DFT results

Calculations on tetragonal Zr2PdGa8 (space group P4/mmm, tetragonal) with r2SCAN yield a convex hull distance ΔE_hull of 47 meV/atom, an atomization energy per atom of 3.93 eV/atom, an electronic density of states at the Fermi level N(E_F) of 0.27 per eV per atom, a Sommerfeld parameter γ from the bare DOS at E_F of 6.9 mJ/(mol K²) and a calculated density of 7.45 g/cm3. With PBEsol+DMFT, we obtain for tetragonal Rh5Ni (space group P4/mmm, tetragonal) (-2% [001] uniaxial strain) a Sommerfeld parameter γ of 27.252 mJ/(mol K²). With PBEsol+DMFT, we obtain for tetragonal CaNiN (space group P4/mmm, tetragonal) (+1.6% [001] uniaxial strain) a Sommerfeld parameter γ of 6.078 mJ/(mol K²). Calculations on orthorhombic SrCrNiP2 (space group F222, orthorhombic) with PBEsol+DMFT yield a Sommerfeld parameter γ of 11.450 mJ/(mol K²). Calculations on monoclinic ZrSn3O8 (space group P2/c, monoclinic) with r2SCAN, quasi-harmonic to first order, at constant pressure, with the electrons' part, if any yield a r2SCAN isobaric heat capacity at 300 K of 226 J/(mol K). Calculations on BaNb7O9 (space group P4/mmm) with r2SCAN yield a C_V at 50 K of 44 J/(mol K), a C_V at 100 K of 143 J/(mol K), a C_V at 200 K of 275 J/(mol K), a C_V at 298 K of 340 J/(mol K), a C_V at 600 K of 400 J/(mol K) and a C_V at 1000 K of 415 J/(mol K). Calculations on the (100) tetragonal YNi4Sb2 surface (space group P42/mnm, tetragonal) (3.7 Å slab) with PBEsol+DMFT yield a Sommerfeld parameter γ of 48.930 mJ/(mol K²). With r2SCAN, we obtain for filled skutterudite CeFe4P12 (space group Im-3) a vib. entropy (50 K) of 10 J/(mol K), a vib. entropy (100 K) of 53 J/(mol K), a vib. entropy (200 K) of 190 J/(mol K), a vib. entropy (298 K) of 316 J/(mol K), a vib. entropy (600 K) of 583 J/(mol K) and a vib. entropy (1000 K) of 792 J/(mol K). Calculations on SiZrON glass (34.3 at.% Si, 5.6 at.% Zr, 20.4 at.% O and 39.6 at.% N) with r2SCAN+rVV10 (remark: a learned potential made the glass) yield a vibrational entropy S_vib at 300 K of 1.42 k_B per atom and an energy of zero-point motion of 104 meV/atom. Calculations on SrCaAu2In4 (space group Amm2) with r2SCAN yield a convex hull distance ΔE_hull of 7 meV/atom, an atomization energy per atom of 3.17 eV/atom, an electronic density of states at the Fermi level N(E_F) of 0.29 per eV per atom, a Sommerfeld parameter γ from the bare DOS at E_F of 5.52 mJ/(mol K²), a calculated density of 8.29 g/cm3 and a ΔE_f with SOC of -0.647 eV/atom. Calculations on half-Heusler ZrCoSb (space group F-43m, cubic) with r2SCAN, quasi-harmonic to first order, at constant pressure, with the electrons' part, if any yield a r2SCAN isobaric heat capacity at 300 K of 70.5 J/(mol K). Calculations on Pd-substituted Ni3Sn4 (4 of 9 Ni sites) with r2SCAN yield a reaction volume change ΔV/V_0 (elements → compound) of -9.68 %, a formation energy of -0.357 eV/atom and a reaction energy for formation from competing phases of 0.0078 eV/atom. Calculations on monoclinic Y2TiSnO6 (space group P21/m, monoclinic) with PET-MAD, harmonic, at constant volume, on a structure that the potential relaxed and DFT didn't yield a harmonic vibrational heat capacity at T = 298 K using a machine-learning force field (MLFF) of 198 J/(mol K). Calculations on trigonal BiGeTe3 (space group P-31m, trigonal) with r2SCAN+rVV10 yield a vib. entropy (50 K) of 50.0 J/(mol K), a vib. entropy (100 K) of 109.5 J/(mol K), a vib. entropy (200 K) of 185.5 J/(mol K), a vib. entropy (298 K) of 233.5 J/(mol K), a vib. entropy (600 K) of 319.0 J/(mol K) and a vib. entropy (1000 K) of 382.5 J/(mol K). Calculations on tetragonal HfSb2 (space group P4/nmm, tetragonal) with r2SCAN yield a convex hull distance ΔE_hull of 69 meV/atom, an atomization energy per atom of 4.22 eV/atom, an electronic density of states at the Fermi level N(E_F) of 0.37 per eV per atom, a Sommerfeld parameter γ from the bare DOS at E_F of 2.64 mJ/(mol K²), a calculated density of 9.65 g/cm3 and a ΔE_f with SOC of -0.401 eV/atom. With r2SCAN+rVV10, we obtain for orthorhombic Pb(IO3)2 (space group Pbcn, orthorhombic) a C_V at 50 K of 50.4 J/(mol K), a C_V at 100 K of 99.0 J/(mol K), a C_V at 200 K of 151.2 J/(mol K), a C_V at 298 K of 179.1 J/(mol K), a C_V at 600 K of 209.7 J/(mol K) and a C_V at 1000 K of 218.7 J/(mol K). Calculations on tetragonal ZrNi8 (space group I4/mmm, tetragonal) with PBEsol+DMFT yield a Sommerfeld parameter γ of 67.968 mJ/(mol K²). With r2SCAN, we obtain for Ba2Al3Ge (space group Pmm2) a convex hull distance ΔE_hull of 28 meV/atom, an atomization energy per atom of 3.55 eV/atom, an electronic density of states at the Fermi level N(E_F) of 0.49 per eV per atom, a Sommerfeld parameter γ from the bare DOS at E_F of 6.96 mJ/(mol K²) and a calculated density of 3.93 g/cm3. Calculations on tetragonal PdPtGe (space group P4/nmm, tetragonal) with PBEsol+DMFT yield a Sommerfeld parameter γ of 1.089 mJ/(mol K²). Calculations on LuAu2 (space group I4/mmm) with r2SCAN yield a convex hull distance ΔE_hull of 0.0 meV/atom, an atomization energy per atom of 4.64 eV/atom, an electronic density of states at the Fermi level N(E_F) of 0.31 per eV per atom, a Sommerfeld parameter γ from the bare DOS at E_F of 2.19 mJ/(mol K²), a calculated density of 15.91 g/cm3 and a ΔE_f with SOC of -0.933 eV/atom. Calculations on SrSn2Se4 (space group Cmcm) with r2SCAN+rVV10 yield a convex hull distance ΔE_hull of 50 meV/atom, an atomization energy per atom of 3.77 eV/atom, an electronic density of states at the Fermi level N(E_F) of 0.24 per eV per atom, a Sommerfeld parameter γ from the bare DOS at E_F of 3.92 mJ/(mol K²), a calculated density of 5.64 g/cm3 and a ΔE_f with SOC of -0.954 eV/atom. In the lab, SrSn2Se4 (orthorhombic) shows a density of 5.245 g/cm³ (calculated from X-ray cell). Calculations on monoclinic Ba4AuBi2As2 (space group C2/m, monoclinic) with r2SCAN+rVV10 yield a convex hull distance ΔE_hull of 103 meV/atom, an atomization energy per atom of 3.70 eV/atom, an electronic density of states at the Fermi level N(E_F) of 0.09 per eV per atom, a Sommerfeld parameter γ from the bare DOS at E_F of 1.89 mJ/(mol K²), a calculated density of 6.90 g/cm3 and a ΔE_f with SOC of -1.042 eV/atom. With r2SCAN, we obtain for orthorhombic Ti5Co (space group Cmcm, orthorhombic) a convex hull distance ΔE_hull of 93 meV/atom, an atomization energy per atom of 4.73 eV/atom, an electronic density of states at the Fermi level N(E_F) of 1.09 per eV per atom, a Sommerfeld parameter γ from the bare DOS at E_F of 15.48 mJ/(mol K²) and a calculated density of 5.19 g/cm3. Calculations on orthorhombic MgFeScO4 (space group Imma, orthorhombic) with r2SCAN+U yield a C_V at 50 K of 8.4 J/(mol K), a C_V at 100 K of 39.2 J/(mol K), a C_V at 200 K of 99.4 J/(mol K), a C_V at 298 K of 130.9 J/(mol K), a C_V at 600 K of 161.7 J/(mol K) and a C_V at 1000 K of 169.4 J/(mol K). With r2SCAN, we obtain for BaAg2Au2 (space group I4/mmm) a convex hull distance ΔE_hull of 70 meV/atom, an atomization energy per atom of 3.34 eV/atom, an electronic density of states at the Fermi level N(E_F) of 0.34 per eV per atom, a Sommerfeld parameter γ from the bare DOS at E_F of 4.00 mJ/(mol K²), a calculated density of 10.24 g/cm3 and a ΔE_f with SOC of -0.417 eV/atom. With r2SCAN, we obtain for pyrite CuS2 a convex hull distance ΔE_hull of 10 meV/atom, an atomization energy per atom of 3.45 eV/atom, an electronic density of states at the Fermi level N(E_F) of 0.48 per eV per atom, a Sommerfeld parameter γ from the bare DOS at E_F of 3.39 mJ/(mol K²) and a calculated density of 4.38 g/cm3. Experiment gives it a density of 4.24 g/cm³ (pyrite type). Calculations on monoclinic Sc2MnFeCGe2 (space group Cm, monoclinic) with PBEsol+DMFT yield a Sommerfeld parameter γ of 23.009 mJ/(mol K²). Calculations on monoclinic RhSi (space group P21/c, monoclinic) with r2SCAN yield a convex hull distance ΔE_hull of 24 meV/atom, an atomization energy per atom of 5.88 eV/atom, an electronic density of states at the Fermi level N(E_F) of 0.07 per eV per atom, a Sommerfeld parameter γ from the bare DOS at E_F of 0.34 mJ/(mol K²) and a calculated density of 8.25 g/cm3. In the lab, RhSi (B20, P213) shows a density of 8.5 g/cm³ (X-ray density). Calculations on cubic Ca6Bi2ON (space group Fm-3m, cubic) with r2SCAN yield a convex hull distance ΔE_hull of 47 meV/atom, an atomization energy per atom of 3.96 eV/atom, an electronic density of states at the Fermi level N(E_F) of 0.23 per eV per atom, a Sommerfeld parameter γ from the bare DOS at E_F of 5.5 mJ/(mol K²), a calculated density of 4.98 g/cm3 and a ΔE_f with SOC of -1.469 eV/atom. Calculations on orthorhombic Rh3Zn (space group Pmmm, orthorhombic) with PBEsol+DMFT yield a Sommerfeld parameter γ of 12.960 mJ/(mol K²). With r2SCAN, we obtain for hexagonal Mg2AuAl3 (space group P63/mmc, hexagonal) a convex hull distance ΔE_hull of 10 meV/atom, an atomization energy per atom of 3.20 eV/atom, an electronic density of states at the Fermi level N(E_F) of 0.25 per eV per atom, a Sommerfeld parameter γ from the bare DOS at E_F of 3.48 mJ/(mol K²), a calculated density of 5.11 g/cm3 and a ΔE_f with SOC of -0.283 eV/atom. Calculations on trigonal Gd2CF2 (space group P-3m1, trigonal) with r2SCAN yield a C_V at 50 K of 24.5 J/(mol K), a C_V at 100 K of 59.0 J/(mol K), a C_V at 200 K of 95.5 J/(mol K), a C_V at 298 K of 109.5 J/(mol K), a C_V at 600 K of 120.5 J/(mol K) and a C_V at 1000 K of 123.0 J/(mol K).